Calculated properties

Compound, Method, Remark, Result
NbC(100)/Ru(0001), r2SCAN+rVV10, -, W_sep 3.68 J/m²; shortest film–substrate distance 2.16 Å; Φ(NbC) − Φ(Ru) -1.40 eV
Pt3Sn(111)–Sr-terminated SrHfO3(010) (orthorhombic perovskite type) interface, r2SCAN+rVV10, this method failed a lab check: a work of adhesion's change between two substrates, W_sep 1.14 J/m²; metal–substrate work of adhesion Wa (not exceeding 2σ_metal) 1.14 J/m²; contact angle 109 deg
TiB2(10-11)/Ag(111), r2SCAN+rVV10, -, W_sep 2.19 J/m²; shortest film–substrate distance 2.26 Å; Φ(TiB2) − Φ(Ag) 0.13 eV
"CaF2(110)/PbTi3O7(100), lattice match 3", r2SCAN+rVV10, -, W_sep 1.01 J/m²; shortest film–substrate distance 2.06 Å; interface dipole -0.630 eV
K2HgO2(001)/BaSrTi2O6(110) [perovskite (100)], r2SCAN+rVV10, -, W_sep 1.83 J/m²; shortest film–substrate distance 2.11 Å; interface dipole -4.19 eV
cubic GaN(110)/SrMg2Bi2(10-11), r2SCAN+rVV10, -, W_sep 1.37 J/m²; shortest film–substrate distance 2.04 Å; interface dipole 1.07 eV
cubic ZnS(110)/LiTaO3(11-20), r2SCAN+rVV10, -, W_sep 1.19 J/m²; shortest film–substrate distance 1.98 Å
"SrCl2(111)/RuGa2(001), lattice match 2", r2SCAN+rVV10, -, W_sep 0.545 J/m²; shortest film–substrate distance 2.61 Å; interface dipole -0.559 eV